Crystal; Space group; Functional; Result
IrNi5; No. 65; PET-OMat-S (machine-learned potential); unit cell volume (12 atoms) 138.0 Å³
HgZr5; No. 123; HSE; volume of the unit cell (Z = 1) 136.9 Å³
PbGeBr4; C2; r2SCAN+rVV10+SOC; volume of the conventional unit cell (Z = 2) 392.5 Å³
Au3Br6CsNa2; No. 12; GGA-PBEsol; "unit-cell volume 940.8 Å³; number of atoms in the cell 24; volume per atom 39.20 Å³"
CuS2Sb; No. 156; r²SCAN; "cell volume 82.48 Å³; number of atoms in the cell 4"
GeMn4SiW2; No. 123; r²SCAN; "unit-cell volume 98.12 Å³; number of formula units Z 1"
BiCu8Ga7O16; No. 12; r2SCANh; "volume of the unit cell 734.7 Å³; number of formula units Z 2"
Na2AgCl3; I4/mmm; AM05; "conventional cell volume (12 atoms) 266.5 Å³; volume per atom 22.21 Å³"